Q: What does r2SCAN+SOC give for cubic RhSbSe in No. 198 (remark: The undoped crystal's own electrons and holes change the coefficient by 10 μV/K or more up to 10¹⁹ per cm³ at 900 K, and the second set's often at heavier doping and lower temperature too. Those values hang on the gap, and on giving electrons and holes the same relaxation time. r2SCAN usually makes a gap too narrow. HSE06 gives these bands a gap of 1.13 eV)?
A: The σ/τ at zero doping and T = 600 K is 0.0072 ×10¹⁸ per Ω m s and the σ/τ at zero doping and T = 900 K is 0.18 ×10¹⁸ per Ω m s.

Task: estimate the r2SCAN meta-GGA result for tetragonal Mn2Pt5Cu in No. 139.
Answer: N_3d(EF) of Mn in states/(eV·Mn atom) 0.19, N_5d(EF) of Pt in states/(eV·Pt atom) 0.49 and N_3d(EF) of Cu in states/(eV·Cu atom) 0.14

Task: estimate the HSE06 hybrid DFT result for orthorhombic FeTiO3 in No. 62 (at the lattice parameters of CdTiO3).
Answer: magnetic moment per atom 0.8 μ_B/atom

Task: estimate the r2SCAN meta-GGA result for ZrSn3F10 in Cmcm (remark: has imaginary modes).
Answer: optical dielectric constant 3.19, refractive index (RI) 1.79, birefringence 0.080, electronic zero-frequency reflectivity R(0) 0.080, αe 21.0 Å³ per formula unit and highest polar longitudinal optical phonon frequency 591 cm-1

Q: What does r2SCAN+rVV10 give for tetragonal K2ZrI2Cl4 in No. 139?
A: The hole eff. mass (ab plane) is 2.5 m_e and the hole effective mass along the c axis is 0.82 m_e.

Q: What does r2SCAN+rVV10 give for cubic Al(100) on a monoclinic Ca3WO6(001) substrate (remark: this method failed a lab check: work of separation)?
A: The interfacial work of separation is 1.37 J/m².

Q: What does r2SCAN+rVV10 with HSE06 band edges give for S on As's site in Ba3As14 in P21/c (site 4e at 0.39 0.56 0.82)?
A: The zero-phonon line energy E_ZPL for capture of a hole by the defect with charge 0 is 0.93 eV, the Franck–Condon shift for hole capture at charge 0 is 0.46 eV, the average phonon energy ⟨ħω⟩ for hole trapping at a defect of charge 0 is 9 meV, the Huang–Rhys factor (lower bound) for hole capture in the 0 charge state is 48.4, the crossing-point barrier for nonradiative multiphonon hole capture by the center in charge state 0 is 0.12 eV and the peak photon energy emitted if hole capture by the 0 charge state is radiative is 0.47 eV.

Task: estimate the r2SCAN+U result for triclinic CuCrF6 in No. 2.
Answer: Cr quadrupolar coupling magnitude 30.0 MHz and highest zero-field quadrupole resonance frequency of the Cr nuclei 15.3 MHz

Task: estimate the r2SCAN meta-GGA result for tetragonal BaMg2V2O8 in No. 142 (at 300 kelvin).
Answer: frequency below which phonons contribute 50% of κL in 100 nm grains 71 cm-1 and frequency below which phonons contribute 90% of κL in 100 nm grains 292 cm-1

Task: estimate the r2SCAN meta-GGA result for orthorhombic LaRh2Sn in No. 59.
Answer: L* value 77, a* (CIELAB colour) 2, CIE b* 2 and C* 3

Q: What does GGA-PBEsol give for monoclinic MgCd2BeSSe3 in No. 6 (remark: without LO-TO splitting)?
A: The highest-frequency Γ mode without LO–TO splitting is 440 cm-1.

Q: What does r2SCAN+rVV10 give for the (0001) surface of CaIn2As2 in R-3m (ending in In over As)?
A: The surface energy γ is 1.0 J/m².

Q: What does r2SCAN meta-GGA give for monoclinic Ba2NbO(PO4)2F in No. 4?
A: The number of electrons in occupied 5p states per Ba atom is 6.0, the occupied Ba 5p band center relative to the valence band maximum is -9.88 eV, the number of electrons in occupied 4d states per Nb atom is 2.5, the occupied Nb 4d band center relative to the valence band maximum is -3.78 eV, the number of electrons in occupied 3p states per P atom is 1.0 and the occupied P 3p band center relative to the valence band maximum is -4.57 eV.

Q: What does r2SCAN+rVV10 give for rhombohedral LiCmPo2 in No. 166?
A: The energy above the convex hull is 0.0 meV per atom, the cohesive energy Ec is 3.82 eV atom⁻¹, the D_calc is 8.85 g cm⁻³, the net magnetisation is 0.00 μB per formula unit and the heat of formation with spin-orbit effects included is -1.049 eV atom⁻¹.

Task: estimate the r2SCAN meta-GGA result for Tb4FeGa12 in Im-3m.
Answer: number of electrons in occupied 5d states per Tb atom 2.5, centre of gravity of the occupied Tb 5d states with respect to the Fermi energy -2.79 eV, number of electrons in occupied 3d states per Fe atom 6.7, centre of gravity of the occupied Fe 3d states with respect to the Fermi energy -2.72 eV, number of electrons in occupied 4s states per Ga atom 1.1 and centre of gravity of the occupied Ga 4s states with respect to the Fermi energy -6.37 eV

Task: estimate the r2SCAN+rVV10 result for rhombohedral Mg4Se3S in No. 160 (at 300 kelvin).
Answer: frequency below which phonons contribute 50% of κL in 100 nm grains 74 cm-1 and frequency below which phonons contribute 90% of κL in 100 nm grains 136 cm-1